Calculated properties

compound & space group & functional & result \\
\hline
trigonal V₂MoSe₄S₂ & P3m1 & r²SCAN+rVV10 & Vzz at the Mo nucleus -8.64 ×10²¹ V/m²; Mo-site field-gradient asymmetry parameter 0.00; absolute value of eQV_zz/h at the molybdenum nucleus 4.60 MHz; highest nuclear quadrupole resonance frequency of molybdenum 1.38 MHz \\
tetragonal NiAl₂S₄ & P4₁22 & r2SCAN meta-GGA & Vzz at the Ni nucleus 0.56 ×10²¹ V/m²; Ni-site field-gradient asymmetry parameter 0.82; absolute value of eQV_zz/h at the nickel nucleus 2.20 MHz; highest nuclear quadrupole resonance frequency of nickel 1.22 MHz \\
tetragonal Sr₂La₂CuTi₃O₁₂ & P4/mmm & r²SCAN+U & Vzz at the Sr nucleus 2.10 ×10²¹ V/m²; Sr-site field-gradient asymmetry parameter 0.00; absolute value of eQV_zz/h at the strontium nucleus 15.5 MHz; highest nuclear quadrupole resonance frequency of strontium 2.58 MHz; Vzz at the La nucleus 1.95 ×10²¹ V/m²; La-site field-gradient asymmetry parameter 0.00 \\
hexagonal Hf₂TaInC₂ & P6₃/mmc & r2SCAN meta-GGA & Vzz at the Hf nucleus 14.6 ×10²¹ V/m²; Hf-site field-gradient asymmetry parameter 0.00; absolute value of eQV_zz/h at the hafnium nucleus 1187 MHz; highest nuclear quadrupole resonance frequency of hafnium 254 MHz; Vzz at the Ta nucleus -6.37 ×10²¹ V/m²; Ta-site field-gradient asymmetry parameter 0.00 \\
orthorhombic YZn₄Si₂ & Cmmm & r2SCAN meta-GGA & Vzz at the Y nucleus 4.45 ×10²¹ V/m²; Y-site field-gradient asymmetry parameter 0.06; Vzz at the Si nucleus 2.32 ×10²¹ V/m²; Si-site field-gradient asymmetry parameter 0.10 \\
hexagonal Sc₃Ru₃GeSi₂ & P6̄2m & r2SCAN meta-GGA & Vzz at the Si nucleus 2.05 ×10²¹ V/m²; Si-site field-gradient asymmetry parameter 0.00 \\
tetragonal Ti₂IrB₂ & P4/mbm & r2SCAN meta-GGA & Vzz at the Ti nucleus 1.44 ×10²¹ V/m²; Ti-site field-gradient asymmetry parameter 0.86; absolute value of eQV_zz/h at the titanium nucleus 8.59 MHz; highest nuclear quadrupole resonance frequency of titanium 1.69 MHz; Vzz at the B nucleus 0.17 ×10²¹ V/m² \\
rhombohedral Rb₃Y₃HfS₈ & R3̄m & r²SCAN+rVV10 & Vzz at the Rb nucleus -7.07 ×10²¹ V/m²; Rb-site field-gradient asymmetry parameter 0.35; absolute value of eQV_zz/h at the rubidium nucleus 22.8 MHz; highest nuclear quadrupole resonance frequency of rubidium 11.6 MHz; Vzz at the Y nucleus 3.02 ×10²¹ V/m²; Y-site field-gradient asymmetry parameter 0.20 \\
orthorhombic La₂FeIrSi₄ & Amm2 & r2SCAN meta-GGA & Vzz at the Fe nucleus -1.89 ×10²¹ V/m² \\
hexagonal Sc₆ZnAs₂ & P6̄2m & r2SCAN meta-GGA & Vzz at the Zn nucleus -1.62 ×10²¹ V/m²; Zn-site field-gradient asymmetry parameter 0.00; absolute value of eQV_zz/h at the zinc nucleus 4.78 MHz; highest nuclear quadrupole resonance frequency of zinc 1.43 MHz; Vzz at the As nucleus 1.44 ×10²¹ V/m²; As-site field-gradient asymmetry parameter 0.00 \\
monoclinic K₂W₃O₉(TeO₃) & P2₁/c & r2SCAN meta-GGA & Vzz at the Te nucleus -44.8 ×10²¹ V/m²; Te-site field-gradient asymmetry parameter 0.16 \\
Mn20Si12C & P2/m & r2SCAN meta-GGA & Vzz at the C nucleus -0.48 ×10²¹ V/m²; C-site field-gradient asymmetry parameter 0.35 \\
orthorhombic SrAgAl₂ & Cmcm & r2SCAN meta-GGA & Vzz at the Al nucleus 1.87 ×10²¹ V/m²; Al-site field-gradient asymmetry parameter 0.37; absolute value of eQV_zz/h at the aluminum nucleus 6.63 MHz; highest nuclear quadrupole resonance frequency of aluminum 1.94 MHz \\
Ca2MgPd5Ga2 & P4/mbm & r2SCAN meta-GGA & Vzz at the Ca nucleus 1.68 ×10²¹ V/m²; Ca-site field-gradient asymmetry parameter 0.67; absolute value of eQV_zz/h at the calcium nucleus 1.66 MHz; highest nuclear quadrupole resonance frequency of calcium 0.338 MHz; Vzz at the Mg nucleus -0.38 ×10²¹ V/m²; Mg-site field-gradient asymmetry parameter 0.00 \\
tetragonal YPd₅Sn & P4/mmm & r2SCAN meta-GGA & Vzz at the Y nucleus -1.19 ×10²¹ V/m²; Y-site field-gradient asymmetry parameter 0.00; Vzz at the Sn nucleus -3.50 ×10²¹ V/m²; Sn-site field-gradient asymmetry parameter 0.00 \\
tetragonal BaAuSe₂ & P4mm & r²SCAN+rVV10 & Vzz at the Ba nucleus -3.49 ×10²¹ V/m²; Ba-site field-gradient asymmetry parameter 0.00; absolute value of eQV_zz/h at the barium nucleus 19.9 MHz; highest nuclear quadrupole resonance frequency of barium 9.95 MHz; Vzz at the Se nucleus 46.0 ×10²¹ V/m²; Se-site field-gradient asymmetry parameter 0.23 \\